Computed values

FrHgI3 (C2/m) by r²SCAN+rVV10 => 5d-projected electron count per Hg site in the occupied bands 10, centre of gravity of the occupied Hg 5d states with respect to the top of the valence band -6.17 eV, 5p-projected electron count per I site in the occupied bands 5.5, centre of gravity of the occupied I 5p states with respect to the top of the valence band -1.29 eV